Compound	Space group	Case	Method	Density [g/cm³]	Cohesive energy [eV/atom]
In2K2Se3	C2/c	spin polarization neglected	r2SCAN	3.71	3.02